{"formula": "monoclinic VMgRbBr6", "sg": "No. 5", "xc": "r2SCAN+U+rVV10", "ΔHf [eV atom⁻¹]": -1.46}
{"formula": "NASICON-type KSn2P3O12", "xc": "r2SCAN meta-GGA", "ab-plane hole mass [mₑ]": 22, "effective mass of holes in the c direction [mₑ]": 16}
{"formula": "orthorhombic MoSiC2", "sg": "No. 31", "xc": "r2SCAN meta-GGA", "density [g/cm3]": 5.309, "mean nearest-neighbor separation [Å]": 1.918, "cell length a [Å]": 3.079, "b-axis length [Å]": 6.584, "lattice parameter c [Å]": 4.569, "avg. NN distance at the Mo site (4 neighbors) [Å]": 2.051}
{"formula": "monoclinic Ga2Cr", "sg": "No. 15", "case": "wavelength: 633, thickness: 10", "xc": "r2SCAN, from the optical spectrum", "free-carrier plasma energy [eV]": 3.38}
{"formula": "triclinic Zr3Y4O12", "sg": "No. 2", "case": "Zr_Y center, 2i site at (0.39, 0.7, 0.87)", "xc": "r2SCAN with HSE06 band edges", "remark": "further charges may be stable", "emission FWHM at 300 K for hole capture in charge state 0 [eV]": 0.64}
{"formula": "tetragonal TeO2(100) on tetragonal Ba4As2O(001)", "xc": "r2SCAN+rVV10", "W_sep [J/m^2]": 1.84, "closest atomic contact across the interface [Å]": 2.50, "interface dipole Δ [eV]": -0.0372}
{"formula": "monoclinic ordered Hf0.5Zr1.5Se3", "sg": "No. 12", "xc": "r2SCAN meta-GGA", "ρ × λ (worst axis) [×10⁻¹⁶ Ω m²]": 29.7}
{"formula": "SnTeS4", "case": "Ta_Sn center in a sheet, 1 of 12 replaced", "xc": "HSE06 hybrid DFT", "conduction band minimum below the vacuum level [eV]": 5.10}